Computed values

When Cs3Au2Br [Immm] (at 2 GPa) is calculated with r2SCAN (remark: without LO-TO splitting), the highest-frequency Γ mode without LO–TO splitting is 106 cm-1.